Simulation summary

DFT-r2SCAN run on rhombohedral Os3Ba2RbO12 (R-3m) finished: mean-field estimate of the ordering temperature = 85 K, T_CW = 85 K
DFT-r2SCAN run on cubic TaNiBa2O6 (Fm-3m) finished: mean-field estimate of the ordering temperature = 500 K, T_CW = 497 K
DFT-r2SCAN run on tetragonal Al4FeY2Ge2 (I4/mmm) finished: mean-field estimate of the ordering temperature = 439 K, T_CW = -229 K, energy width of the spin-wave spectrum = 327 meV
DFT-r2SCAN run on tetragonal FeCoMg14O16 (P4/mmm) finished: mean-field estimate of the ordering temperature = 212 K, T_CW = -191 K, energy width of the spin-wave spectrum = 32 meV, highest magnon speed = 19 km/s
DFT-r2SCAN run on tetragonal Bi2RhLa (P4/nmm) finished: mean-field estimate of the ordering temperature = 235 K, T_CW = 235 K, energy width of the spin-wave spectrum = 522 meV
DFT-r2SCAN run on monoclinic FeNa3Se3 (P21/c) finished: mean-field estimate of the ordering temperature = 648 K, T_CW = -711 K, energy width of the spin-wave spectrum = 25 meV, highest magnon speed = 13 km/s
DFT-r2SCAN run on orthorhombic Sn2MnS3 (Pnma) finished: mean-field estimate of the ordering temperature = 273 K, T_CW = -304 K
DFT-r2SCAN run on orthorhombic GaV2 (Cmcm) (remark: The state that began with all its spins parallel has lost its moments, and lies 6.0 meV per spin above this order in r2SCAN, which is far less than parallel spins do in the model. So its spins don't follow the model, and none of these values can be relied on) finished: mean-field estimate of the ordering temperature = 447 K, T_CW = -681 K, energy width of the spin-wave spectrum = 327 meV